Simulation summary

Crystal  Symmetry  Case  Method  Result
orthorhombic SrCu2O3  Cmmm  -  r2SCAN  average QTAIM charge of Sr 1.60 e; average QTAIM charge of Cu 1.05 e; average QTAIM charge of O -1.23 e
hexagonal Ti3AlC2  P63/mmc  T/K = 600  r2SCAN  third-order force as a percentage of the second-order force for classical thermal displacements 17; percentage contribution of four-phonon processes to the scattering of heat-carrying phonons 14; tunnelling contribution as a percentage of thermal conductivity 2
delta-Y2S3  -  T/K = 600  r2SCAN  phonon thermal conductivity along the a axis 1.5 W/(m·K); LTC along the b-axis 2.1 W/(m·K); κph ∥ c 1.3 W/(m·K)
BiScO3/SrHfO3 interface on a (001) PbZr0.5Sn0.5O3 substrate  -  -  a dielectric-dependent hybrid + spin-orbit coupling  valence band offset (BiScO3 relative to SrHfO3) 1.096 eV; calculated energy gap of BiScO3 3.432 eV; calculated energy gap of SrHfO3 6.433 eV
Hf3PdC  Cmcm  -  r2SCAN  DOS at the Fermi level 0.55 per eV per atom
trigonal DyCrTeO6  P-31c  T/K = 600  r2SCAN+U  κL ∥ a (within one 100 nm grain) 4.5 W/(m·K); lattice thermal conductivity along the b axis within a single 100 nm grain 4.5 W/(m·K); lattice thermal conductivity κL of an individual 100 nm crystallite along the c axis 3.6 W/(m·K)
rhombohedral C18H48Ge4Si  R3  -  r2SCAN+rVV10  average volume per atom 9.0 Å3/atom
Heusler Ni2VAl  -  -  r2SCAN  elastic stiffness constant C11 233 GPa; elastic stiffness constant C12 185 GPa; elastic stiffness constant C44 123 GPa